Computed values

Sc4As3S (space group Cmmm), neutral As interstitial, 32-atom cell; r2SCAN; density of states within about 0.4 eV of the Fermi level 0.241 states/eV per atom
Bi2 Hg1 (space group C2/c); r2SCAN+rVV10; shear modulus 8.8 GPa; Young's modulus 24.6 GPa; Poisson ratio 0.40; density 11 g/cm³; hydrostatic bulk modulus 36.6 GPa; universal anisotropy index 7.2
Br1 Hf2 I1 N2 (space group P2$_{1}$/m); r2SCAN; volume 24 Å³/atom
Bi1 F4 Na1 (space group I4$_{1}$/amd); LDA; calculated smallest direct gap 4.631 eV